PdSe2I (space group Pmma) was studied in optB86b-vdW (remark: the crystal is unstable), where its reaction energy for release of solid iodine equals -0.103 eV per I atom.